First-principles data

When the Va_Mg defect in GaScMgO₄ (space group Imma, #74) (in the growth environment that most promotes this defect) is calculated with r²SCAN with HSE06 band edges (remark: further charges may be stable), the formation energy with Fermi level at valence band top (charge +2) is 3.25 eV, the formation energy with Fermi level at valence band top (charge 0) is 4.43 eV, the formation energy with Fermi level at valence band top (charge -1) is 5.12 eV and the formation energy with Fermi level at valence band top (charge -2) is 7.11 eV.
We ran r²SCAN with HSE06 band edges on the Scᵢ defect in scheelite-type VScO₄ (space group I4₁/a, #88) (in the growth environment that most promotes this defect) and found that its formation energy with Fermi level at valence band top (charge +3) is -3.33 eV, its formation energy with Fermi level at valence band top (charge +2) is -1.33 eV, its formation energy with Fermi level at valence band top (charge +1) is 1.45 eV and its formation energy with Fermi level at valence band top (charge 0) is 4.28 eV.
We ran r²SCAN with HSE06 band edges on the Nᵢ defect in Sc₂YN₃ (space group P-3m1, #164) (in the growth environment that most promotes this defect) (remark: further charges may be stable) and found that its formation energy with Fermi level at valence band top (charge +2) is 3.59 eV, its formation energy with Fermi level at valence band top (charge +1) is 3.96 eV, its formation energy with Fermi level at valence band top (charge 0) is 4.71 eV and its formation energy with Fermi level at valence band top (charge -1) is 5.55 eV.
We ran r²SCAN with HSE06 band edges on the N_O defect in Ga₂MgO₄ (space group P4₁22, #91) (8d site (0.26, 0.49, 0.99), growth conditions most favorable to the defect) and found that its formation energy with Fermi level at valence band top (charge +1) is 1.25 eV, its formation energy with Fermi level at valence band top (charge 0) is 2.54 eV and its formation energy with Fermi level at valence band top (charge -1) is 5.11 eV.
We ran r²SCAN+rVV10 with HSE06 band edges on the Ba_Rb defect in NaRbS (space group P4/nmm, #129) (in the growth environment that most promotes this defect) (remark: further charges may be stable) and found that its formation energy with Fermi level at valence band top (charge +1) is -2.12 eV and its formation energy with Fermi level at valence band top (charge 0) is 1.27 eV.
When the O_P defect in CdAsP (space group I2₁2₁2₁, #24) (in the growth environment that most promotes this defect) is calculated with r²SCAN with HSE06 band edges (remark: further charges may be stable), the formation energy with Fermi level at valence band top (charge +1) is 1.54 eV and the formation energy with Fermi level at valence band top (charge -1) is 3.67 eV.
We ran r²SCAN with HSE06 band edges on the N_O defect in V₃IrO₉ (space group C2/c, #15) (8f (0.1, 0.39, 0.91), growth conditions giving the lowest defect formation energy) and found that its formation energy with Fermi level at valence band top (charge -1) is 4.14 eV.
We ran r²SCAN with HSE06 band edges on the Sc_Mg defect in RuMg₂LiH₇ (space group P6₃/mmc, #194) (in equilibrium with the host's decomposition products) and found that its formation energy with Fermi level at valence band top (charge +1) is -2.55 eV and its formation energy with Fermi level at valence band top (charge -1) is 5.35 eV.